First-principles data

quadruple perovskite BiMn7O12 (Cm, No. 8) was studied in r2SCAN+U, where its unit cell volume (Z = 2) equals 420.0 Å³.
Nb3C3Sb (Pmmm, No. 47) was studied in DFT (r2SCAN), where its unit cell volume (Z = 1) equals 109.8 Å³ and its volume per atom equals 15.68 Å³.
Within PET-OMat-S (machine-learned potential), TaW2SiMo2 (I4/mmm, No. 139) is found to have a cell volume V of 378.5 Å³, a number of formula units Z of 4 and a volume per atom of 15.77 Å³.
Within PET-OMat-S (machine-learned potential), SrCdWMoO8 (I-4, No. 82) is found to have a volume of the unit cell of 339.1 Å³ and a number of atoms in the cell of 24.
BaCaZn2Sn2 (P-3m1) was studied in PET-OMat-S (machine-learned potential), where its volume of the conventional unit cell equals 168.1 Å³ and its number of atoms in the cell equals 6.
Within DFT (PBEsol), CdZn3SnO6 (R3m, No. 160) is found to have a unit cell volume (hexagonal axes) of 414.0 Å³ and a number of formula units Z of 3.
Ga4AlAs5 (Imm2) was studied in optB88-vdW, where its volume of the unit cell equals 479.4 Å³, its number of atoms in the cell equals 20 and its volume per atom equals 23.97 Å³.
AlPO4 (aluminum orthophosphate) (R3m, No. 160) was studied in DFT (r2SCAN), where its cell volume (hexagonal axes, Z = 9) equals 909.4 Å³ and its volume per atom equals 16.84 Å³.